Task: estimate the LAK result for CaCdO2 [R-3m].
Answer: volume of the unit cell (hexagonal axes) 166.6 Å³ and number of formula units Z 3

Task: estimate the MACE-MPA-0 (machine-learned potential) result for MnVSi$_2$ [No. 4].
Answer: unit cell volume (8 atoms) 100.0 Å³

Task: estimate the r2SCAN+rVV10 result for ZrMoZn$_6$ [No. 123].
Answer: unit-cell volume 121.9 Å³ and number of formula units Z 1

Task: estimate the r²SCAN result for In$_2$GaTe$_3$ [No. 164].
Answer: volume of the conventional unit cell 172.0 Å³ and number of formula units Z 1

Task: estimate the r2SCAN+rVV10 result for C6H6Cl2KNO3S [P21/c].
Answer: cell volume (Z = 4) 982.4 Å³ and volume per atom 12.28 Å³

Task: estimate the rVV10 result for Sn$_2$PtSe$_6$ [No. 162].
Answer: volume of the unit cell 231.3 Å³ and number of atoms in the cell 9

Q: What does HSEsol give for BeLi$_2$Cl$_4$ [No. 121]?
A: The unit cell volume (Z = 2) is 298.0 Å³.

Task: estimate the r²SCAN result for LiLuGa$_4$ [No. 187].
Answer: conventional cell volume (Z = 1) 107.1 Å³

Q: What does r²SCAN give for Mo3Mn8Ir [P3m1]?
A: The unit cell volume (Z = 1) is 158.2 Å³ and the volume per atom is 13.18 Å³.

Task: estimate the SG4 result for Y$_3$Pd$_2$Ga [No. 123].
Answer: unit cell volume 127.6 Å³ and number of formula units Z 1

Q: What does PBEsol give for Zn$_3$S$_2$Se [No. 156]?
A: The unit-cell volume (12 atoms) is 243.2 Å³.

Q: What does PET-OMat-S (machine-learned potential) give for NaNiSe$_2$ [No. 15] (remark: doubtful: it relaxed to a cell whose proportions differ from the given one's by over 8%)?
A: The cell volume (Z = 4) is 344.7 Å³.

Task: estimate the SevenNet-0 (machine-learned potential) result for HfVO4 [I41md].
Answer: unit cell volume 279.2 Å³ and number of atoms in the cell 24

Q: What does r²SCAN give for CsClO$_4$ [No. 141]?
A: The volume of the conventional unit cell is 445.4 Å³, the number of atoms in the cell is 24 and the volume per atom is 18.56 Å³.

Task: estimate the MACE-MPA-0 (machine-learned potential) result for TiTaNbMo$_5$ [No. 71].
Answer: volume of the unit cell (16 atoms) 262.1 Å³

Q: What does r²SCAN give for Sc$_6$Ni$_2$Rh [No. 71]?
A: The volume of the unit cell is 678.6 Å³ and the number of formula units Z is 4.

Q: What does PBEsol give for Ti$_{15}$S$_{16}$ [No. 8]?
A: The unit-cell volume (62 atoms) is 917.6 Å³ and the volume per atom is 14.80 Å³.

Task: estimate the PBEsol result for SrNiO$_3$ [No. 62].
Answer: unit cell volume (20 atoms) 215.4 Å³

Q: What does MACE-MPA-0 (machine-learned potential) give for HfNbRuZn [No. 139] (remark: doubtful: it relaxed to a cell whose proportions differ from the given one's by over 8%)?
A: The volume of the conventional unit cell (16 atoms) is 266.5 Å³.

Task: estimate the r2SCAN+rVV10 result for Li$_6$Co$_3$I$_{14}$ [No. 2].
Answer: unit-cell volume (23 atoms) 674.1 Å³

Q: What does r²SCAN give for Al$_6$SmSr [#187]?
A: The volume of the unit cell (Z = 1) is 175.2 Å³.

Q: What does optB88-vdW give for IrSeF [No. 160]?
A: The volume of the conventional unit cell (hexagonal axes) is 155.2 Å³ and the number of formula units Z is 3.

Task: estimate the PBEsol result for OsTeSe [P2/m].
Answer: unit cell volume 123.4 Å³, number of atoms in the cell 6 and volume per atom 20.57 Å³

Task: estimate the PET-OMat-S (machine-learned potential) result for HgZnSeTe [Pmn21].
Answer: volume of the conventional unit cell 237.8 Å³ and number of formula units Z 2